At the DFT-HSE06 level, tetragonal Mo₁₀B₄AsP (space group I422, no. 97) shows a volume of the conventional unit cell of 396.5 Å³ and a number of formula units Z of 2.
According to DFT-PBEsol, trigonal ZrAl₂PbO₆ (space group P3̄m1, no. 164) has a cell volume of 121.4 Å³ and a number of atoms in the cell of 10.
At the PET-OMAD-S (machine-learned potential) level, orthorhombic SnTi₃ shows a cell volume of 277.5 Å³ and a number of atoms in the cell of 16.
According to DFT-r2SCAN, orthorhombic Zr₅Sb₃ (space group Pnma, no. 62) has a unit cell volume of 729.3 Å³, a number of formula units Z of 4 and a volume per atom of 22.79 Å³.